{"compound": "Ca-La-Zn compound CaLaZn4", "space_group": "Imm2, No. 44", "method": "r²SCAN", "unit-cell volume [Å³]": 258.8, "number of atoms in the cell": 12}
{"compound": "nickel lutetium sulfide NiLu2S4", "space_group": "Fd-3m, No. 227", "method": "GGA-PBEsol", "remark": "not the ground state", "unit-cell volume (Z = 8) [Å³]": 1165}
{"compound": "Mg-Rh-Al compound Mg2RhAl3", "space_group": "P6_3/mmc, No. 194", "method": "r²SCAN", "unit-cell volume [Å³]": 200.1, "number of atoms in the cell": 12, "volume per atom [Å³]": 16.68}
{"compound": "Fe-Co-Ir compound Fe3Co2Ir3", "space_group": "R-3m, No. 166", "method": "r²SCAN", "unit-cell volume (hexagonal axes, 24 atoms) [Å³]": 312.7, "volume per atom [Å³]": 13.03}
{"compound": "cadmium indium iodide CdIn2I4", "space_group": "I-42m, No. 121", "method": "r2SCAN+rVV10", "unit-cell volume [Å³]": 525.6, "number of formula units Z": 2}
{"compound": "Fe2CoCu", "space_group": "P4/mmm", "method": "EAM (force field)", "unit-cell volume (Z = 1) [Å³]": 46.77}
{"compound": "ordered ZnSe0.4Te0.6", "space_group": "R3m, No. 160", "method": "GGA-PBE", "unit-cell volume (hexagonal axes, 30 atoms) [Å³]": 812.0}
{"compound": "NaCl-type HgS", "method": "r²SCAN", "unit-cell volume (Z = 4) [Å³]": 169.3}